| crystal | symmetry | method | result |
|---|---|---|---|
| zincblende GaSb | - | RPBE | unit cell volume (Z = 4) 248.2 Å³ |
| C2H5N7O4 | P21/c | rVV10 | unit-cell volume 669.7 Å³; number of atoms in the cell 72 |
| ordered Sn0.5Ge0.5Te | Pmc21, no. 26 | rVV10 | unit cell volume (8 atoms) 255.6 Å³; volume per atom 31.95 Å³ |
| WTiNb2S8 | Cm, no. 8 | MACE-MPA-0 (machine-learned potential) | unit cell volume 536.0 Å³; number of formula units Z 2 |